orthorhombic K5AsS4Br2 (Amm2) by r²SCAN+rVV10 → cell volume (24 atoms) 771.4 Å³
monoclinic CoTl2Br4 (P21/m) by r²SCAN+U+rVV10 → cell volume 444.6 Å³, number of atoms in the cell 14
monoclinic Zn3Hg3Se2S2Te2 (Cm) by optB88-vdW → cell volume 671.4 Å³, number of atoms in the cell 24, volume per atom 27.97 Å³
tetragonal Cu4Hg4As3P (I4mm) by PBEsol → cell volume 423.5 Å³, number of atoms in the cell 24
orthorhombic GaTmO3 (Pnma) by HSEsol → cell volume 207.8 Å³, number of formula units Z 4
hexagonal CoTi3Hf3SeS (P-6) by r²SCAN+rVV10 → cell volume 145.5 Å³, number of atoms in the cell 9
4H-aluminium nitride by r²SCAN → cell volume (Z = 4) 83.36 Å³
orthorhombic Mn2CoK2S4 (C222) by r²SCAN → cell volume (Z = 2) 409.7 Å³
trigonal Zn2CdS2Se (P3m1) by PET-MAD-S 1.6 (machine-learned potential) → cell volume 135.1 Å³, number of atoms in the cell 6
monoclinic CaGeTe2 (Pm) by r²SCAN+rVV10 → cell volume (4 atoms) 122.0 Å³, volume per atom 30.51 Å³
hexagonal Ir3Re (P63/mmc) by MACE-MPA-0 (machine-learned potential) → cell volume 115.0 Å³, number of atoms in the cell 8
monoclinic TiHf3Pb4O12 (Pm) by r²SCAN → cell volume (20 atoms) 279.0 Å³
trigonal ZnCd5S3Se3 (P3m1) by MACE-MPA-0 (machine-learned potential) → cell volume (12 atoms) 325.5 Å³
rutile PdF2 (P42/mnm) by PBE → cell volume (Z = 2) 84.90 Å³
monoclinic KRbN2F (C2/m) by PBEsol → cell volume 391.8 Å³, number of formula units Z 4
Y2GaGe (Amm2) by SCAN → cell volume 183.7 Å³, number of atoms in the cell 8, volume per atom 22.96 Å³